| crystal | symmetry | functional | result |
|---|---|---|---|
| zinc monoarsenide | P1̄ | DFT (r2SCAN) | mean vibrational frequency 148 1/cm; TD derived from the average phonon frequency 284 K; largest phonon band gap 0 1/cm; E_ZPE 27.5 meV/atom; specific heat at constant volume at 298 K 0.338 kJ/(kg K) |
| YbCdPb | P-62m | DFT (r2SCAN) | Yb-projected mean phonon frequency 67 1/cm; Cd-projected mean phonon frequency 84 1/cm; Pb-projected mean phonon frequency 77 1/cm |
| Y₂CoIn₈ | P4/mmm | DFT (r2SCAN) | Y-projected mean phonon frequency 136 1/cm; Co-projected mean phonon frequency 165 1/cm; In-projected mean phonon frequency 102 1/cm |
| CaPt5 | P6/mmm | DFT (r2SCAN) | Ca-projected mean phonon frequency 138 1/cm; Pt-projected mean phonon frequency 119 1/cm |
| SrZr₄N₆ | Cmcm | DFT (r2SCAN) | Sr-projected mean phonon frequency 155 1/cm; Zr-projected mean phonon frequency 208 1/cm; N-projected mean phonon frequency 475 1/cm |
| zinc selenite | Pnma | DFT (r2SCAN) | Zn-projected mean phonon frequency 148 1/cm; Se-projected mean phonon frequency 262 1/cm; O-projected mean phonon frequency 428 1/cm |
| HfZr₂Ni₄Bi₂Sb₂ | I4̄2m | DFT (r2SCAN) | Hf-projected mean phonon frequency 126 1/cm; Zr-projected mean phonon frequency 178 1/cm; Ni-projected mean phonon frequency 193 1/cm; Bi-projected mean phonon frequency 109 1/cm; Sb-projected mean phonon frequency 138 1/cm |
| BaPt₂P₃ | P2₁/c | DFT (r2SCAN) | Ba-projected mean phonon frequency 69 1/cm; Pt-projected mean phonon frequency 118 1/cm; P-projected mean phonon frequency 338 1/cm |